## Zr2Cu [I4/mmm]
phonons alone in r2SCAN, at 300 K results
r2SCAN electron mean free path at 300 K: 5.7 nm

## CaTh3As4 [Pm-3m]
phonons alone in r2SCAN, at 300 K results
r2SCAN electron mean free path at 300 K: 11.5 nm

## intermetallic AcGa2 [P6/mmm]
phonons alone in r2SCAN, at 300 K results
r2SCAN electron mean free path at 300 K: 4.2 nm